crystal & symmetry & method & remark & surface electron affinity χ calculated with DD-RSH-CAM [eV] & surface DD-RSH-CAM ionization energy (IE) of the lowest-energy facet [eV] \\
\hline
BiHg$_4$S$_2$Cl$_5$ (10$\bar{1}$) & P2$_1$, #4 & DD-RSH-CAM, as a correction to r2SCAN+rVV10 & about 0.4 eV more on a face of like energy & 3.55 & 7.35 \\